YCu<sub>3</sub>Ge<sub>2</sub> in Pmmn, compare: mixture
functional: BEEF-vdW
spread in the energy relative to the mixture of competing phases: 5 meV/atom
fraction of the ensemble in which it is lower in energy than the mixture of competing phases: 0.00 %